DFT results

Within r2SCAN, SrIrPd2Ga4 (space group R-3m) is found to have a worst-axis resistivity scaling figure of merit ρ_0 × λ of 29.5 ×10⁻¹⁶ Ω m².
Within r2SCAN, Mg6AgZn (space group I4/mmm) is found to have a worst-axis resistivity scaling figure of merit ρ_0 × λ of 12.5 ×10⁻¹⁶ Ω m².
Within r2SCAN, Eu2PdSi3 (space group P6/mmm) is found to have a worst-axis resistivity scaling figure of merit ρ_0 × λ of 34.3 ×10⁻¹⁶ Ω m² and a spin polarization of the current of -14 %.
MnIrO4 (space group I4_1md) was studied in r²SCAN+U, where its worst-axis resistivity scaling figure of merit ρ_0 × λ equals 50.9 ×10⁻¹⁶ Ω m² and its spin polarization of the current equals 86 %.
Within r2SCAN, Ta6Cr7 (space group R-3m) is found to have a worst-axis resistivity scaling figure of merit ρ_0 × λ of 22.3 ×10⁻¹⁶ Ω m².
CrNiRu3 (space group P21/m) was studied in r2SCAN, where its worst-axis resistivity scaling figure of merit ρ_0 × λ equals 18.2 ×10⁻¹⁶ Ω m² and its spin polarization of the current equals 20 %.
Zr3Co2Pd (space group P4/mmm) was studied in r2SCAN, where its worst-axis resistivity scaling figure of merit ρ_0 × λ equals 31.0 ×10⁻¹⁶ Ω m².
Ba3Pd7In2 (space group R-3m) was studied in r2SCAN, where its worst-axis resistivity scaling figure of merit ρ_0 × λ equals 32.1 ×10⁻¹⁶ Ω m².